DFT results

According to DFT-r2SCAN, BaAg2Zn5 (space group #71) has a reflectivity for light of wavelength 450 nm of 71 %, a reflectivity for light of wavelength 550 nm of 75 %, a reflectivity for light of wavelength 633 nm of 76 % and a reflectivity for light of wavelength 650 nm of 75 %.